First-principles data

Within r2SCAN meta-GGA, Ca4RuO6 [R-3c, #167] (remark: without LO-TO splitting) is found to have a top zone-centre optical mode of 643 1/cm.
Within r2SCAN meta-GGA, ordered K1.5Na0.5OsO4 [P-3m1, #164] is found to have an effective mass of electrons in the (001) plane of 9.0 m0 and an electron effective mass along c of 35 m0.
Pb2Ti3O8 [C2/m, #12] was studied in r²SCAN+rVV10 and r²SCAN, where its conduction-band Fröhlich electron–phonon coupling constant equals 2.88, its electron polaron binding energy equals 202 meV, its electron-polaron mass m_pol equals 3.0 m0, its Fröhlich electron-phonon coupling parameter for holes equals 1.92, its binding energy of the hole polaron equals 136 meV and its polaron-renormalized hole effective mass equals 1.0 m0.
Within DFT (PBEsol), Ti2WSi2 [P4/mbm] is found to have a magnetic moment per atom of 0.00 Bohr magnetons per atom.